| crystal | symmetry | system | theory | remark | result |
|---|---|---|---|---|---|
| Cr3IrB3 | Cmcm | - | r2SCAN | - | average atomic basin volume of chromium from Bader analysis 9.4 Å³; average atomic basin volume of iridium from Bader analysis 17.1 Å³; average atomic basin volume of boron from Bader analysis 7.9 Å³ |
| C5H7Br3N2 | P21/c | - | r2SCAN+rVV10 | - | hole effective mass along b 9.6 m_0; effective mass of holes at 3° to the bc-plane normal 15 m_0; effective mass of holes at 3° to the c-axis 21 m_0 |
| Rb2CeCl6 | P-3m1 | - | r2SCAN+rVV10 | - | E_hull 0.0 meV/atom; E_coh per atom 3.91 eV/atom; density 3.26 g/cm3 |
| La2ScZrP4 | P2/m | - | r2SCAN | - | spectral width of the indefinite-permittivity range 0.00 eV; average interband dielectric loss factor ε″ over the 800–2500 nm band 3.2 |
| SrCo3(CO3)4 | R3 | - | r2SCAN+U | - | elastic stiffness constant C11 203 GPa; elastic stiffness constant C12 117 GPa; elastic stiffness constant C13 77.4 GPa; elastic stiffness constant C33 124 GPa; elastic stiffness constant C44 32.1 GPa; elastic stiffness constant C14 19.8 GPa |
| film of cubic V(110) on TiO2(112) (I41/amd) | - | - | r2SCAN+rVV10 | - | closest atomic contact across the interface 1.93 Å; interfacial dipole shift -0.44 eV |
| Sc6IrAu5 | Cmmm | - | r2SCAN | - | density of electronic states at εF 0.58 per eV per atom |
| VNi2Zn | P4/mmm | - | LDA | - | DOS within ~0.2 eV of EF 0.662 states/eV per atom; average vF 3.686 10⁵ m/s |
| BaPb3O4 | P-62c | - | r2SCAN | - | in-plane (ab) electron effective mass 0.30 m_0; electron m* (∥ c) 0.74 m_0 |
| GaAl2As3 | Cc | interstitial Al, in the growth that favours it most | r2SCAN with HSE06 band edges | further charges may be stable | defect formation energy at the valence band maximum (q = +3) 0.86 eV; defect formation energy at the valence band maximum (q = +2) 1.64 eV |
| melt-quenched amorphous Al34.8Si4.3O60.9 | - | - | r2SCAN+rVV10 | a learned potential made the glass | ⟨Z*⟩ of Al 2.75 e; ⟨Z*⟩ of O -1.80 e; ⟨Z*⟩ of Si 3.16 e |
| Pt2AuAl | P4/mmm | (101) surface, ending in half a plane of Au over Pt | r2SCAN | - | surface energy per unit area 1.61 J/m^2 |